GeSeS glass (atomic ratio Ge:Se:S = 19:6:75) | r2SCAN+rVV10 (remark: a learned potential made the glass) | dens.: 2.550 g/cm³ | Young's modulus E: 9.648 GPa | mean number of nearest neighbours: 2.380 | mean nearest-neighbour bond distance: 2.189 Å | formation energy relative to the pure elements: -0.124 eV atom⁻¹
CsPuIrO6 [C2/m] | DFT-r2SCAN | E$_{form}$: -1.9 eV atom⁻¹
Zr$_3$Pd$_5$ [P4/mmm, no. 123], constrained to the Ti$_3$Pd$_5$ lattice | DFT-r2SCAN | DOS within ~0.2 eV of E$_F$: 0.484 states/eV per atom | Hill shear modulus: 61.91 GPa | Young's modulus (Voigt–Reuss–Hill average): 173.1 GPa | elastic stiffness c11: 326.6 GPa | elastic stiffness c12: 300.5 GPa | elastic stiffness c13: 225.8 GPa
Y5SiSe4 [I4/m] | DFT-r2SCAN | λ$_{dip}$ (reflectance): 700 nm | reflectance R(λ$_{dip}$): 12 %
LaNiIrGa$_2$ [P4/nmm, no. 129] | DFT-r2SCAN | optical dielectric constant (real part, 633 nm): 4.2 | absorptive part ε$_2$ of the complex permittivity for 633 nm light: 23
Ba$_5$(BO$_3$)$_3$Cl [C222$_1$, no. 20] | DFT-r2SCAN | number of 5p electrons per barium atom in filled states: 5.9 | barycentre of the filled part of the Ba 5p band referenced to the valence band edge E$_v$: -10.86 eV | number of 2p electrons per boron atom in filled states: 1.1 | barycentre of the filled part of the B 2p band referenced to the valence band edge E$_v$: -3.81 eV | number of 2p electrons per oxygen atom in filled states: 5.2 | barycentre of the filled part of the O 2p band referenced to the valence band edge E$_v$: -2.27 eV
Ca$_4$RuO$_6$ [R$\bar{3}$c, no. 167], at 300 kelvin | DFT-r2SCAN | median mean free path of heat carriers: 22 nm | median speed of heat-carrying phonons: 3.5 km s⁻¹ | median τ of heat-carrying phonons: 4.8 ps
R$\bar{3}$m NiBr$_2$ (0001) contacted by Fm$\bar{3}$m Au (111) | r2SCAN+rVV10 with HSE06 band edges (remark: this method failed a lab check: a barrier's change between two metals on one substrate) | electron injection barrier: 1.21 eV | hole injection barrier: 2.07 eV